[MACE-MPA-0 (machine-learned potential)] CuIrCa₂N₂ (Pmmm): E_form = -0.54 eV per atom
[r2SCAN+U+rVV10] NpMnTlBr₆ (P-31c): E_form = -1.44 eV per atom
[optB86b-vdW] SnZrSi₄CGe₅ (R3) (remark: doubtful: it includes the strain energy of another functional's geometry): E_form = 0.27 eV per atom
[RPA@r2SCAN] Ti2Se (P63/mmc): E_form = -0.82 eV per atom
[SOGGA] Y5ScFe2O2 (Amm2) (remark: doubtful: it includes the strain energy of another functional's geometry): E_form = -1.16 eV per atom
[DFT-r2SCAN] Zn₂V₆C (I4/mmm): E_form = -0.18 eV per atom
[DFT-r2SCAN] Ni₂PuSrP₂ (P-3m1): E_form = -1.06 eV per atom
[SevenNet-0 (machine-learned potential)] Cs₃TeO₄F (P-43m): E_form = -1.71 eV per atom
[PET-OMat-S (machine-learned potential)] Cd₃MgSe₃Te (Amm2): E_form = -0.72 eV per atom
[DFT-HSE06] BiMg4Al3Cr4S16 (P2/m): E_form = -1.18 eV per atom
[DFT-r2SCAN] Al2Ge2O7 (P21/c): E_form = -2.43 eV per atom
[r2SCAN+rVV10] PtN₄H₆O₄ (C2/m): E_form = -0.44 eV per atom
[optB88-vdW] AgYSSe (R-3m): E_form = -1.41 eV per atom
[DFT-r2SCAN] RuCo₃ (P6₃/mmc): E_form = 0.17 eV per atom
[PET-OMat-S (machine-learned potential)] Zn₂Ca₃Si₄ (C2/m): E_form = -0.44 eV per atom
[DFT-r2SCAN] IrGeAs (Pmn2₁): E_form = -0.41 eV per atom